First-principles data

Q: What does DFT-r2SCAN give for CoSiN2 (P63/mmc) (on the lattice of CoCN2)?
A: The lowest optical phonon frequency at Γ (imaginary shown as negative) is -244.2 1/cm.

Task: estimate the HSEsol result for the Nb-Au compound NbAu$_4$ (I4/m).
Answer: computed E$_{gap}$ 0.0 eV

Q: What does DFT-r2SCAN give for the V-Cr-Mn compound V$_2$CrMn (P4/mmm)?
A: The V 3d PDOS at E$_F$ (states/eV/V atom) is 0.55, the Cr 3d PDOS at E$_F$ (states/eV/Cr atom) is 0.31 and the Mn 3d PDOS at E$_F$ (states/eV/Mn atom) is 0.36.

Task: estimate the DFT-r2SCAN result for the Mg-Rh-Al compound MgRh$_6$Al$_5$ (Immm).
Answer: shear modulus 118 GPa, E 296 GPa, Poisson's ratio σ 0.25, ρ 8.04 g cm⁻³, bulk modulus B 200 GPa and A$_U$ 0.00

Task: estimate the DFT-r2SCAN result for SrCaO$_2$ (strontium calcium oxide) (I4$_1$/amd).
Answer: B$_0$ 104 GPa

Task: estimate the DFT-r2SCAN result for LaMnNiSi$_2$ (lanthanum manganese nickel silicide) (I$\bar{4}$m2).
Answer: μ_La 0.04 Bohr magnetons, μ_Mn 3.49 Bohr magnetons, μ_Ni 0.31 Bohr magnetons and μ_Si -0.05 Bohr magnetons

Q: What does DFT-HSE06 give for ScTeBr (Pmmn)?
A: The computed E$_{gap}$ is 1.2 eV.

Q: What does DFT-PBEsol give for Al$_3$GaO$_4$ (aluminum gallium oxide) (P1)?
A: The orientationally averaged electronic relative permittivity ε$_r$,∞ is 4.277 and the orientationally averaged refractive index in the long-wavelength limit is 2.068.

Task: estimate the DFT-r2SCAN result for the Ta-W-Mo compound Ta$_4$W$_4$Mo$_3$ (C2/m).
Answer: atomic volume 16 Å³/atom

Q: What does GAM give for CsRbHOCl (P1) (under biaxial strain of -0.75% in the (001) plane) (remark: without LO-TO splitting)?
A: The ω$_{max}$(Γ) is 3865 1/cm.

Task: estimate the r²SCAN shifted to the HSE06 gap result for SrMgSn(PO4)2 (P-1).
Answer: threshold energy for direct absorption of 1 per micrometer 4.63 eV, computed onset energy in excess of the band gap E$_g$ 0.00 eV, threshold energy for direct absorption of 10 per micrometer 4.65 eV, α$_{dir}$(589 nm) 0.00 per μm and ideal PCE at 0.5 μm absorber thickness (direct transitions only) 0.0 %

Task: estimate the DFT-HSE06 result for Sc3HfO (Cm).
Answer: N(E) within ~0.4 eV of E$_F$ 0.693 states/eV per atom

Task: estimate the r²SCAN+rVV10 result for HgInAsSe (R3m).
Answer: u$_{rms}$,∥c(Hg, 298 K) 0.158 angstrom, root mean square atomic displacement (Hg, ⊥ c, 298 K) 0.211 angstrom, u$_{rms}$,∥c(In, 298 K) 0.136 angstrom, root mean square atomic displacement (In, ⊥ c, 298 K) 0.127 angstrom, u$_{rms}$,∥c(As, 298 K) 0.136 angstrom and root mean square atomic displacement (As, ⊥ c, 298 K) 0.116 angstrom

Task: estimate the PET-MAD-S 1.6 (machine-learned potential) result for ZrAlB$_4$ (zirconium aluminum boride) (Pmma) (m/n superlattice, m = 2, n = 2).
Answer: B$_0$ 173 GPa

Task: estimate the DFT-HSE06 result for a (1 0 0)-oriented surface of MgZn$_2$O$_3$ (magnesium zinc oxide) (Pmn2$_1$) (9.7 Å thick).
Answer: E$_{vac}$ − E$_{VBM}$ 6.6 eV

Q: What does DFT-PBEsol give for the Nb-Pd-In compound Nb$_4$PdIn (P2/m)?
A: The computed E$_{gap}$ is 0.0 eV.

Task: estimate the r²SCAN+rVV10 result for Mn$_2$CrTe$_4$ (manganese chromium telluride) (Imma).
Answer: μ_Cr 3.63 Bohr magnetons

Q: What does DFT-PBEsol give for Lu$_2$SiSe (R$\bar{3}$m)?
A: The elastic stiffness coefficient c$_{13}$ is 52.15 GPa, the elastic stiffness coefficient c$_{33}$ is 128.4 GPa, the elastic stiffness coefficient c$_{44}$ is 69.28 GPa, the VRH Poisson's ratio is 0.247, the isotropic aggregate V$_P$ is 3.957 km/s and the speed of sound (shear waves, polycrystal) is 2.295 km/s.

Task: estimate the DFT-r2SCAN result for BeSiSb$_2$ (I$\bar{4}$2d) (remark: signs depend on the cell's orientation).
Answer: NLO coefficient d14 50.0 pm/V

Task: estimate the LDA (VWN) result for Cs2K3NaH4F2 (C2).
Answer: computed E$_{gap}$ 2.8 eV

Task: estimate the DFT-r2SCAN result for CaCuP (calcium copper phosphide) (P6$_3$/mmc).
Answer: ρ 4.08 g cm⁻³, ΔE vs. competing phases -133 meV atom⁻¹, E$_{coh}$ 4.13 eV/atom and density of states at the Fermi level 0.04 per eV per atom

Q: What does DFT-r2SCAN give for Na11Li5Ba14N6 (F-43m) (remark: metallic, and in good metals electrons carry most of the heat)?
A: The Pugh ratio (K/G) is 2.01, the longitudinal wave velocity is 2.43 km/s, the transverse speed of sound is 1.33 km/s, the average speed of sound is 1.48 km/s, the Debye temperature θ$_D$ is 129 K and the minimum lattice thermal conductivity is 0.24 W/(m K).

Task: estimate the DFT-r2SCAN result for SrZnBiF (strontium zinc bismuth fluoride) (P4/nmm) (under biaxial strain of +1.5% in the (001) plane).
Answer: strain energy 2.572 meV atom⁻¹ and avg. in-plane stress (+ = tension) 1.077 GPa

Q: What does r²SCAN+rVV10 give for magnesium heptaboride (Imma)?
A: The formation energy is -0.2 eV/atom.